Simulation summary

[MS2] lawrencite (iron dichloride) (R-3m) (remark: in its own antiferromagnetic order): magnetic moment = 0.00 μB/formula unit
[r2SCAN+U] monoclinic BaMo2O2(P2O7)2 (P21/c): magnetic moment = 0.00 μB/formula unit